Simulation summary

Q: What does HSE06+D3 give for rhombohedral SrCdI₃ [R3̄]?
A: The cell volume (hexagonal axes, 30 atoms) is 1189 Å³.

Task: estimate the r²SCAN+rVV10 result for cubic SrGe₂S₅ [Fd3̄m].
Answer: cell volume 3155 Å³ and number of formula units Z 16

Q: What does r²SCAN give for orthorhombic InAsO₃ [Pnma]?
A: The cell volume (Z = 4) is 250.4 Å³.

Task: estimate the r²SCAN+rVV10 result for AuTe2Br [Cm].
Answer: cell volume 238.5 Å³ and number of atoms in the cell 8